[r²SCAN+U] hexagonal CoRb3O3 (space group P6_3/m): total magnetic moment per atom = 0.57 μ_B/atom
[r²SCAN+U] Cr2MoSiO6 (space group P1): total magnetic moment per atom = 0.40 μ_B/atom
[DFT-r2SCAN] hexagonal AlCo2La (space group P6_3/mmc): total magnetic moment per atom = 0.75 μ_B/atom
[r²SCAN+U] rhombohedral CrFe3Zn2O8 (space group R-3m): total magnetic moment per atom = 0.86 μ_B/atom
[DFT-r2SCAN] tetragonal PdCo2Fe (space group P4mm) (remark: doubtful: it relaxed to a cell whose proportions differ from the given one's by over 8%): total magnetic moment per atom = 1.81 μ_B/atom
[r²SCAN+rVV10] tetragonal Ba8P5H (space group I-4): total magnetic moment per atom = 0.00 μ_B/atom
[DFT-r2SCAN] orthorhombic Ga4Ir2Ac (space group Pnma): total magnetic moment per atom = 0.00 μ_B/atom
[r²SCAN+D3(BJ)] triclinic VNbRb2O2I8 (space group P-1): total magnetic moment per atom = 0.05 μ_B/atom